## ordered W₀.₇₅Mo₀.₂₅ (space group Fm-3m)
DFT-r2SCAN results
cell volume (16 atoms): 253.4 Å³

## La₂PbO₄ (space group Fd-3m)
DFT-r2SCAN results
cell volume: 1104 Å³
number of atoms in the cell: 56

## Sr2AuCu (space group Fm-3m)
SCAN results
cell volume: 426.2 Å³
number of atoms in the cell: 16

## AlYN₂ (space group C2/m)
DFT-PBEsol results
cell volume (16 atoms): 220.1 Å³
volume per atom: 13.76 Å³

## anatase titanium dioxide (space group I4₁/amd)
DFT-PBEsol results
cell volume (12 atoms): 136.2 Å³
volume per atom: 11.35 Å³

## Sc₃As₂S (space group Immm)
DFT (LDA) results
cell volume (12 atoms): 221.5 Å³
volume per atom: 18.46 Å³

## Cu₂RhIr (space group P4mm)
DFT-HSE06 results
cell volume: 51.82 Å³
number of atoms in the cell: 4

## GaNi₄La (space group Cmmm)
DFT-HSE06 results
cell volume: 175.2 Å³
number of formula units Z: 2
volume per atom: 14.60 Å³